Calculated properties

Q: What does HSE06 give for the Ca–N complex (Ca_Y–N_O) in cubic Y2O3 (remark: the host may rearrange around Ca_Y–N_O(+5); Ca_Y–N_O(+5) may not be converged; shallow levels aren't counted)?
A: The most positive stable charge state is 5 e.